Computed values

| Crystal | Symmetry | Functional | Result | observed |
|---|---|---|---|---|
| C8H20N4P2S2 | P21/c | r2SCAN+rVV10 | electron effective mass in a direction tilted 8 degrees from the perpendicular to the ab plane 3.5 m_e; electron effective mass along a direction 8° from [100] 6.1 m_e; effective electron mass in the b direction 46 m_e | - |
| SrSiN2 | I-42d | DFT (r2SCAN) | electron mass m* in the basal (ab) plane 1.5 m_e; electron effective mass me* along the c direction 1.1 m_e | - |
| FrLuSe2 | R-3m | r2SCAN+rVV10 | electron mass m* in the basal (ab) plane 0.39 m_e; electron effective mass me* along the c direction 0.50 m_e | - |
| C10H15N5O2 | P-1 | r2SCAN+rVV10 | me* at 10° from [101] 8.1 m_e; me* at 23° from [10−1] 18 m_e | - |
| beta-tin difluoride | P212121 | DFT (r2SCAN) | effective electron mass in the b direction 0.65 m_e; electron effective mass me* along the c direction 0.76 m_e; electron effective mass along a 0.79 m_e | - |
| NaMoF6 | C2/m | r2SCAN+U | effective electron mass in the b direction 12 m_e; electron effective mass in a direction tilted 2 degrees from the perpendicular to the ab plane 19 m_e; electron effective mass along a direction 2° from [100] 35 m_e | - |
| Ni5Te2O12 | C2 | r2SCAN+U | electron effective mass along a 6.2 m_e; effective electron mass in the b direction 28 m_e | - |
| Ba3P2Se8 | P21/c | r2SCAN+rVV10 | electron effective mass me* along the c direction 0.50 m_e; effective electron mass in the b direction 0.80 m_e; electron effective mass along a 2.0 m_e | - |
| Cs2Mn3Se4 | Ibam | r2SCAN+rVV10 | electron effective mass along a 1.9 m_e; effective electron mass in the b direction 5.1 m_e; electron effective mass me* along the c direction 7.2 m_e | - |
| MnInF3 | P-1 | r2SCAN+U+rVV10 | electron effective mass me* (19° off the b-axis) 0.32 m_e; electron effective mass in a direction tilted 12 degrees from the perpendicular to the ab plane 0.62 m_e; electron effective mass along a direction 5° from [100] 0.82 m_e | - |
| Cu2Ge(PO4)2(OH)2·4H2O | P21/c | DFT (r2SCAN) | me* (10° from a*) 10 m_e; conduction-band effective mass at 10° from the c axis 35 m_e | - |
| NpSn2Cl8 | C2/m | r2SCAN+rVV10 | me* at 23° from [10−1] 9.6 m_e; effective electron mass in the b direction 11 m_e; me* at 12° from [101] 22 m_e | - |
| Ba2BiPdO6 | C2/m | DFT (r2SCAN) | electron effective mass in a direction tilted 8 degrees from the perpendicular to the ab plane 5.8 m_e; effective electron mass in the b direction 7.6 m_e; electron effective mass along a direction 8° from [100] 16 m_e | - |
| Ba2RuO5 | I4mm | DFT (r2SCAN) | electron mass m* in the basal (ab) plane 4.2 m_e; electron effective mass me* along the c direction 9.2 m_e | - |
| Ba5TeSe4 | Immm | r2SCAN+rVV10 | effective electron mass in the b direction 0.38 m_e; electron effective mass along a 0.43 m_e; electron effective mass me* along the c direction 0.51 m_e | - |
| BaScPuO6 | P-31c | DFT (r2SCAN) | electron mass m* in the basal (ab) plane 23 m_e; electron effective mass me* along the c direction 27 m_e | - |
| C30H46 | P-1 | r2SCAN+rVV10 | electron effective mass along a 5.5 m_e | - |
| Ba5As4 | Cmce | r2SCAN+rVV10 | effective electron mass in the b direction 1.4 m_e; electron effective mass me* along the c direction 1.8 m_e; electron effective mass along a 9.5 m_e | - |
| CsK2Ag3Sb2 | R-3m | r2SCAN+rVV10 | electron mass m* in the basal (ab) plane 0.22 m_e; electron effective mass me* along the c direction 0.66 m_e | - |
| C3H3F3N4 | P21/c | r2SCAN+rVV10 | conduction-band effective mass at 3° from the c axis 2.2 m_e; effective electron mass in the b direction 8.6 m_e; me* (3° from a*) 28 m_e | - |
| 27R-carborundum | R3m | DFT (r2SCAN) | electron mass m* in the basal (ab) plane 0.34 m_e; electron effective mass me* along the c direction 1.1 m_e | SiC (4H, P63mc): electron mass = 0.42 m_e (in the basal plane, 300 K, average perpendicular to c), electron mass = 0.33 m_e (along c, M-L direction) |
| RbBa2LaTe4 | P2/m | r2SCAN+rVV10 | effective electron mass in the b direction 0.33 m_e; electron effective mass along [101] 0.34 m_e; electron effective mass along [10−1] 3.6 m_e | - |
| C11H10BrF3N2O3S | P-1 | r2SCAN+rVV10 | me* at 14° from [011] 3.2 m_e; me* at 12° from [1−11] 13 m_e; me* (12° from a*) 16 m_e | - |
| C7H6CdN4S2 | P21/c | r2SCAN+rVV10 | electron effective mass perpendicular to the bc plane 5.8 m_e; electron effective mass me* along the c direction 19 m_e | - |